Computed values

According to r2SCAN+rVV10, LuOI (space group P4/nmm) has a unit cell volume (Z = 2) of 135.2 Å³ and a volume per atom of 22.53 Å³.

According to HSE06, HfGeW2Si2 (space group Amm2) has a unit cell volume (12 atoms) of 185.0 Å³.

According to PBEsol, WSeO6 (space group R-3) has a unit cell volume (hexagonal axes, Z = 3) of 262.4 Å³.

According to r²SCAN, SrGeF (space group R-3m) has a unit cell volume (hexagonal axes, Z = 6) of 385.4 Å³.

At the BEEF-vdW level, tetragonal BaNi2P4 shows a unit cell volume (14 atoms) of 252.4 Å³.

At the PBEsol level, LaCoGa2 (space group Cmcm) shows a unit cell volume (Z = 4) of 303.7 Å³.

According to r2SCAN+rVV10, Cs2BaO2 (space group R-3m) has a unit cell volume (hexagonal axes) of 409.3 Å³ and a number of formula units Z of 3.

According to r²SCAN, Ba3Zn8 (space group Immm) has a unit cell volume (Z = 2) of 557.0 Å³.

At the LDA level, B1 AgCl shows a unit cell volume (Z = 4) of 153.5 Å³.

According to r²SCAN, NbSb2 (space group I4/mcm) has a unit cell volume (Z = 4) of 266.5 Å³.

At the PET-OMAD-S (machine-learned potential) level, Ge2Sn3 (space group Imma) shows a unit cell volume of 595.7 Å³ and a number of formula units Z of 4.

At the r²SCAN level, CuFe2TiS4 (space group P-42c) shows a unit cell volume (16 atoms) of 323.7 Å³ and a volume per atom of 20.23 Å³.

At the LDA level, CdIn2SeTe3 (space group P1) shows a unit cell volume (Z = 1) of 223.3 Å³.

According to LDA, CsNaPdI2Br4 (space group I-4m2) has a unit cell volume of 551.5 Å³ and a number of formula units Z of 2.

At the r²SCAN level, Mg6AgZn3 (space group P63mc) shows a unit cell volume (20 atoms) of 385.6 Å³ and a volume per atom of 19.28 Å³.

According to LDA, Sc2SSe2 (space group C2/m) has a unit cell volume of 428.9 Å³, a number of atoms in the cell of 20 and a volume per atom of 21.45 Å³.

According to MACE-MPA-0 (machine-learned potential), La5Y3Bi4As2Te2 (space group Cm) has a unit cell volume of 1038 Å³ and a number of atoms in the cell of 32.

At the r²SCAN level, TaHf5O12 (space group C2/m) shows a unit cell volume of 443.4 Å³ and a number of atoms in the cell of 36.

According to GFN1-xTB (tight binding), rutile (TiO2) has a unit cell volume of 55.60 Å³ and a number of atoms in the cell of 6.

According to PET-OMat-S (machine-learned potential), YP (space group Fm-3m) has a unit cell volume (8 atoms) of 182.5 Å³.

According to EAM (force field), ZrTaPt8 (space group Cmmm) has a unit cell volume of 323.9 Å³ and a number of formula units Z of 2.

According to PET-OMat-S (machine-learned potential), MnCo3 (space group Pm-3m) has a unit cell volume of 41.35 Å³ and a number of atoms in the cell of 4.

At the rev-vdW-DF2 level, Ta4W (space group R-3m) shows a unit cell volume (hexagonal axes) of 262.2 Å³ and a number of formula units Z of 3.

At the PBEsol level, ScGa2N3 (space group Cmc21) shows a unit cell volume of 293.3 Å³, a number of atoms in the cell of 24 and a volume per atom of 12.22 Å³.

According to PBEsol, Sr2CaHg3 (space group P-3m1) has a unit cell volume of 172.6 Å³ and a number of atoms in the cell of 6.

At the MS1 level, SrMg2Ti2O7 (space group Imm2) shows a unit cell volume of 267.1 Å³ and a number of atoms in the cell of 24.

At the PBEsol level, NaIn3P2Se2 (space group P-4m2) shows a unit cell volume (Z = 1) of 222.4 Å³.

At the PET-MAD-S 1.6+D3(BJ) (machine-learned potential) level, Zn2PI (space group R3m) shows a unit cell volume (hexagonal axes, 12 atoms) of 300.5 Å³.

At the PET-OMAD-S+D3(BJ) (machine-learned potential) level, Al2Se3 (space group R-3) shows a unit cell volume (hexagonal axes) of 593.5 Å³ and a number of formula units Z of 6.

According to r2SCAN+U+rVV10, TiO2(N2O4) (space group P-1) has a unit cell volume of 451.8 Å³, a number of atoms in the cell of 36 and a volume per atom of 12.55 Å³.

At the PBEsol level, Cr2AlTaSe6 (space group R3) shows a unit cell volume (hexagonal axes) of 587.0 Å³ and a number of formula units Z of 3.

According to HSE06, Sn5CdS6 (space group C2/m) has a unit cell volume of 582.4 Å³ and a number of atoms in the cell of 24.